Within r2SCAN, trigonal CaCu₂Zn₃O₆ [P31m] is found to have a transverse speed of sound in a polycrystal of 1.741 km/s and an elastic Debye temperature of 254.8 K.
Within MACE-MPA-0 (machine-learned potential), orthorhombic CuPt₂NiAl₄ [Pmmm] (remark: doubtful: it relaxed to a cell whose proportions differ from the given one's by over 8%) is found to have a transverse speed of sound in a polycrystal of 2.278 km/s and an elastic Debye temperature of 320.3 K.
Ba3Be3As2PH3 [R3] was studied in PET-OMAD-S (machine-learned potential), where its transverse speed of sound in a polycrystal equals 2.972 km/s and its elastic Debye temperature equals 376.0 K.
W2Ru2Cu3Ni [Fmmm] was studied in r2SCAN, where its transverse speed of sound in a polycrystal equals 2.300 km/s and its elastic Debye temperature equals 328.4 K.
V6Mo3Ti2Cr [Immm] was studied in PET-OMat-S (machine-learned potential), where its transverse speed of sound in a polycrystal equals 1.778 km/s and its elastic Debye temperature equals 247.9 K.
Within PBEsol, Fe5Co2Sn [I4/mmm] is found to have a transverse speed of sound in a polycrystal of 2.615 km/s and an elastic Debye temperature of 382.1 K.
tetragonal TaCo₃ [I4/mmm] (constrained to the TaIr₃ lattice) was studied in PBEsol, where its transverse speed of sound in a polycrystal equals 2.174 km/s and its elastic Debye temperature equals 291.9 K.
Within PET-OMat-S (machine-learned potential), triclinic ordered Mg₀.₅Cd₀.₅SiSb₁.₅P₀.₅ [P1] is found to have a transverse speed of sound in a polycrystal of 2.304 km/s and an elastic Debye temperature of 251.3 K.
tetragonal ordered Sr₂NiPt₃Si₃.₅Ge₀.₅ [I-42m] was studied in MACE-MPA-0 (machine-learned potential), where its transverse speed of sound in a polycrystal equals 2.087 km/s and its elastic Debye temperature equals 264.3 K.
tetragonal Fe₅Ge [P4/mmm] was studied in r2SCAN, where its transverse speed of sound in a polycrystal equals 2.782 km/s and its elastic Debye temperature equals 403.8 K.
orthorhombic ordered Mg₀.₂Cd₀.₄Zn₀.₄O [C222₁] was studied in MACE-MPA-0 (machine-learned potential), where its transverse speed of sound in a polycrystal equals 2.345 km/s and its elastic Debye temperature equals 326.2 K.
Within PBEsol, Hf2CrB6 [P6/mmm] is found to have a transverse speed of sound in a polycrystal of 4.866 km/s and an elastic Debye temperature of 762.3 K.
Zr3GeO8 [Pmmm] was studied in BEEF-vdW, where its transverse speed of sound in a polycrystal equals 4.152 km/s and its elastic Debye temperature equals 595.2 K.
Within PET-OMat-S (machine-learned potential), triclinic Sc₃In₃SnGe₂Al₃ [P-1] is found to have a transverse speed of sound in a polycrystal of 2.174 km/s and an elastic Debye temperature of 265.8 K.
Within PBEsol, monoclinic PtAg₃ [C2/m] is found to have a transverse speed of sound in a polycrystal of 1.836 km/s and an elastic Debye temperature of 243.9 K.
Within r2SCAN, Y3TiB8 [P6/mmm] is found to have a transverse speed of sound in a polycrystal of 5.820 km/s and an elastic Debye temperature of 848.9 K.